DFT results

compound  space group  system  method  remark  result
Hg2CuTi-type Ti2FeGa  -  -  rVV10  -  near-Fermi-level density of states (DOS, window half-width ≈ 0.2 eV) 1.678 states/eV per atom; average band velocity magnitude at E_F 1.504 10⁵ m/s
Bi4In9Ga3S24  Pm, No. 6  -  r²SCAN+SOC  -  SOC-induced valence-band spin splitting 1 meV; conduction-band spin splitting 0.00 meV
KMgP  P4/nmm, No. 129  at 600 kelvin  r²SCAN  -  frequency at 50% cumulative lattice thermal conductivity for 100 nm grains 83 1/cm; frequency at 90% cumulative lattice thermal conductivity for 100 nm grains 232 1/cm
SrTiF6·2H2O  P2_1/c, No. 14  -  r²SCAN  -  E_hull 0.0 meV atom⁻¹; cohesive energy (E_coh) 4.62 eV per atom; density ρ 2.96 g/cm³
Li7AuN2  Cmmm, No. 65  -  HSE06  -  calculated largest gap near E_F 0.367 eV; calculated energy gap between occupied and unoccupied states 0.367 eV
SrAc2H4S2  I4/mmm, No. 139  -  r²SCAN  -  per-axis rms displacement of Sr atoms from equilibrium at 298 K 0.096 Å; per-axis rms displacement of Ac atoms from equilibrium at 298 K 0.077 Å; per-axis rms displacement of H atoms from equilibrium at 298 K 0.161 Å; per-axis rms displacement of S atoms from equilibrium at 298 K 0.088 Å
Pt5AuSi  P4/mmm, No. 123  -  r²SCAN  -  shortest Pt–Si distance 2.44 Å; shortest Pt–Au distance 2.77 Å
H-terminated diamond(110) covered by WSi2  -  -  r²SCAN  -  specific interfacial energy 1.40 J/m2
Ag2MgSnS4  P-42m  -  r²SCAN  -  ε_s 8
Y4Rh2Pt  R-3m, No. 166  -  r²SCAN  -  plasma frequency 4.00 eV; RMS Fermi velocity 5.55 ×10⁵ m/s; figure of merit ρ_0λ 17.5 ×10⁻¹⁶ Ω m²; minimum plasma frequency 3.85 eV; maximum plasma energy ħω_p 4.07 eV; product of bulk resistivity and mean free path (ρ_0λ) along the optimal axis 17.1 ×10⁻¹⁶ Ω m²
AlAtBr6  P2_1, No. 4  -  r²SCAN+rVV10  -  shortest Al–Br distance 2.27 Å; shortest At–Br distance 2.60 Å
LiTaO2  P3m1, No. 156  P3m1 site ordering, fraction of unlike pairs = 25%  SCAN  doubtful: it includes the strain energy of another functional's geometry  energy relative to the P63/mmc ordering 585.9 meV atom⁻¹